According to r2SCAN+SOC, CrRu5Al4 [P4/mmm] has a local orbital moment on Cr for spin quantisation along the c axis of 0.019 Bohr magnetons.
At the r2SCAN with HSE06 band edges level, a crystalline Au3Ta/amorphous HfO2 gate stack, with 4.5 interfacial O atoms per nm² (remark: a learned potential made the glass; doubtful) shows a p-type barrier height of 2.569 eV.
At the r²SCAN level, a neutral Mn vacancy in MnCo4Al5 [P4/mmm] (Mn-rich) shows a formation energy E_f of 1.10 eV.
At the r²SCAN level, La2Ni5Ga3 [Ibam] shows an absorptive part of the interband relative permittivity at 0.5 eV of 85, an absorptive part of the interband relative permittivity at 0.75 eV of 56, an absorptive part of the interband relative permittivity at 1 eV of 45, an absorptive part of the interband relative permittivity at 1.25 eV of 33, an absorptive part of the interband relative permittivity at 1.5 eV of 28 and an absorptive part of the interband relative permittivity at 2 eV of 18.
According to r²SCAN, KGd(CO3)2 [C2/c] has a ΔE to next VB (same spin) of 0.23 eV.
At the r2SCAN+rVV10 with HSE06 band edges level, the fcc Pt(111)/tetragonal TeO2(101) interface (remark: this method failed a lab check: a barrier's change between two metals on one substrate) shows an n-type barrier height of 1.99 eV and a p-type barrier height of 2.14 eV.
According to r²SCAN, Zn3(BO3)(PO4) [#8] (calculated at 600 K) has a median mean free path Λ of thermal energy carriers of 3.3 nm, a median speed of heat-carrying phonons of 2.4 km/s and a median lifetime of heat-carrying phonons of 1.2 ps.
According to SG4, SrInN [#129] has an atomic volume of 20.3 Å³/atom.
At the r2SCAN shifted to the HSE06 gap level, HoMoO4Cl [#12] (remark: 4f levels left out) shows a photon energy hν at the 1 per micron onset of direct absorption of 4.41 eV, a computed E_onset − E_g of 0.63 eV, a photon energy hν at the 10 per micron onset of direct absorption of 5.04 eV, a direct absorption coefficient at 589 nm of 0.00 per μm and an ideal solar cell efficiency η (thickness L = 0.5 μm, direct absorption) of 0.0 %.
According to r2SCAN+rVV10, Pm-3m ScPd3(111) on P-3m1 Ge2Sb2Te5(0001) (remark: this method failed a lab check: work of separation) has a work of interfacial separation of 1.47 J m-2.
At the r²SCAN level, Ti2MnGa [#123] shows an unscreened Drude ħω_p of 2.62 eV, a minimum principal-axis bare plasma energy ħω_p,min of 2.57 eV, a lowest bulk plasmon energy of 15.81 eV, a percentage of solar radiation absorbed by an opaque slab of 45 %, a daylight transmittance of a 10 nm film of 13 % and a bandwidth of hyperbolic dispersion of 0.00 eV.
According to HSE06+D3, AlB2-type CrB2 [#191] has a unit-cell edge length a of 2.956 Å and a unit-cell parameter c of 3.040 Å. In experiments on CrB2 (P6/mmm), a = 2.969 Å (hexagonal).
At the r²SCAN level, a (120)-oriented wurtzite-stannite Cu2MnSiSe4 surface (CuSe termination above MnSe and Se) shows a m_loc of the uppermost Mn sites of 4.25 Bohr magnetons.
At the PBEsol+SOC level, TaMoN [#129] shows an intraband plasma frequency Ω_p of 5.5 eV, an rms Fermi velocity √⟨v_F²⟩ of 0.80 ×10⁶ m/s, an electron–phonon coupling-weighted log-average phonon energy ħω_log of 22 meV, a ħω̄_2 of 31 meV, an EPC constant λ × second moment of the phonon energy ⟨ω²⟩ of 370 meV² and a phonon energy at which the cumulative electron-phonon coupling λ(ω) reaches half its total of 19 meV.
At the the RPA on the bulk modulus (on r2SCAN's orbitals) level, Cu2ZnSiSeS3 [#8] shows a RPA bulk modulus of 81.1 GPa.
At the r2SCAN+SOC level, holes in ZnAl4O7 [C2/c] (remark: The holes are so heavy that they may hop rather than move in bands, which the calculation assumes) shows a Seebeck coefficient S at T = 900 K and doping concentration 1e+18 cm⁻³ of 883 μV K⁻¹, a Seebeck coefficient S at T = 900 K and doping concentration 1e+19 cm⁻³ of 685 μV K⁻¹, a Seebeck coefficient S at T = 900 K and doping concentration 1e+20 cm⁻³ of 487 μV K⁻¹ and a Seebeck coefficient S at T = 900 K and doping concentration 1e+21 cm⁻³ of 288 μV K⁻¹.